Compound, Space group, Case, Theory, Result, experiment
hexagonal TbNi₆Ge₄, No. 187, -, "r2SCAN, harmonic", upper edge divided by lower edge of the lowest-frequency gap in the r2SCAN phonon spectrum (set to 1 without a gap) 1; zero-point energy (ZPE) calculated with r2SCAN 33.2 meV atom⁻¹; phonon entropy at 298 K calculated with r2SCAN 345 J/(mol K), -
monoclinic LiO, No. 12, element: O, "r2SCAN, harmonic", upper edge divided by lower edge of the lowest-frequency gap in the r2SCAN phonon spectrum (set to 1 without a gap) 1; zero-point energy (ZPE) calculated with r2SCAN 66.4 meV atom⁻¹; phonon entropy at 298 K calculated with r2SCAN 2.00 k_B per atom; mean vibration frequency of oxygen atoms with the r²SCAN meta-GGA 302 cm⁻¹; ⟨F⟩_O (r²SCAN) 98 N/m, Li2O2 (P63/mmc): standard entropy 56.48 J/(mol K) (298 K)
cubic PdIn, No. 221, -, "r2SCAN, harmonic", upper edge divided by lower edge of the lowest-frequency gap in the r2SCAN phonon spectrum (set to 1 without a gap) 1; zero-point energy (ZPE) calculated with r2SCAN 19.2 meV atom⁻¹; phonon entropy at 298 K calculated with r2SCAN 89.8 J/(mol K), -
tetragonal Sr₄Bi₂O, No. 107, -, "r2SCAN+rVV10, harmonic", upper edge divided by lower edge of the lowest-frequency gap in the r2SCAN phonon spectrum (set to 1 without a gap) 1.13; zero-point energy (ZPE) calculated with r2SCAN 22.6 meV atom⁻¹; phonon entropy at 298 K calculated with r2SCAN 302.4 J/(mol K), -
monoclinic Si₃As₄, No. 12, -, "r2SCAN, harmonic", upper edge divided by lower edge of the lowest-frequency gap in the r2SCAN phonon spectrum (set to 1 without a gap) 1.09; zero-point energy (ZPE) calculated with r2SCAN 44.9 meV atom⁻¹; phonon entropy at 298 K calculated with r2SCAN 197.4 J/(mol K), -
cubic TmRhTe, No. 216, element: Te, "r2SCAN+rVV10, harmonic", upper edge divided by lower edge of the lowest-frequency gap in the r2SCAN phonon spectrum (set to 1 without a gap) 1; zero-point energy (ZPE) calculated with r2SCAN 24.1 meV atom⁻¹; phonon entropy at 298 K calculated with r2SCAN 114.9 J/(mol K); mean vibration frequency of tellurium atoms with the r²SCAN meta-GGA 136 cm⁻¹; ⟨F⟩_Te (r²SCAN) 147 N/m; one-dimensional root-mean-square displacement of tellurium at 0 K from r2SCAN 0.0328 angstrom, -
trigonal MgHf₂N₃, No. 164, at: M, "r2SCAN, harmonic", upper edge divided by lower edge of the lowest-frequency gap in the r2SCAN phonon spectrum (set to 1 without a gap) 1.07; zero-point energy (ZPE) calculated with r2SCAN 64.2 meV atom⁻¹; phonon entropy at 298 K calculated with r2SCAN 117.6 J/(mol K); softest M-point phonon frequency from the r2SCAN meta-GGA (imaginary given as negative) 118 cm⁻¹, -
Ti2Si2O7, C2/m, -, "harmonic phonons (r2SCAN, with PBEsol+U's Born charges)", upper edge divided by lower edge of the lowest-frequency gap in the r2SCAN phonon spectrum (set to 1 without a gap) 1.17; zero-point energy (ZPE) calculated with r2SCAN 88.8 meV atom⁻¹; phonon entropy at 298 K calculated with r2SCAN 162 J/(mol K); harmonic heat capacity C_V at 298 K (r2SCAN) 182 J/(mol K), -
Gd3SbO7, Cmcm, -, "harmonic phonons (r2SCAN, with PBEsol's Born charges)", upper edge divided by lower edge of the lowest-frequency gap in the r2SCAN phonon spectrum (set to 1 without a gap) 1.01; zero-point energy (ZPE) calculated with r2SCAN 60.3 meV atom⁻¹; phonon entropy at 298 K calculated with r2SCAN 244 J/(mol K); harmonic heat capacity C_V at 298 K (r2SCAN) 218 J/(mol K), -
rhombohedral LiSbF₆, No. 148, -, "r2SCAN, harmonic", upper edge divided by lower edge of the lowest-frequency gap in the r2SCAN phonon spectrum (set to 1 without a gap) 1.25; zero-point energy (ZPE) calculated with r2SCAN 58.3 meV atom⁻¹; phonon entropy at 298 K calculated with r2SCAN 187.2 J/(mol K), -
trigonal Tb₁₁CdAuGe₁₁O₄₂, No. 164, element: Ge, "r2SCAN, harmonic", upper edge divided by lower edge of the lowest-frequency gap in the r2SCAN phonon spectrum (set to 1 without a gap) 1; zero-point energy (ZPE) calculated with r2SCAN 69.6 meV atom⁻¹; phonon entropy at 298 K calculated with r2SCAN 1214 J/(mol K); mean vibration frequency of germanium atoms with the r²SCAN meta-GGA 273 cm⁻¹; ⟨F⟩_Ge (r²SCAN) 377 N/m; one-dimensional root-mean-square displacement of germanium at 0 K from r2SCAN 0.0321 angstrom, -
orthorhombic Na₂ZnS₂, No. 72, -, "r2SCAN, harmonic", upper edge divided by lower edge of the lowest-frequency gap in the r2SCAN phonon spectrum (set to 1 without a gap) 1; zero-point energy (ZPE) calculated with r2SCAN 31.9 meV atom⁻¹; phonon entropy at 298 K calculated with r2SCAN 168.0 J/(mol K), -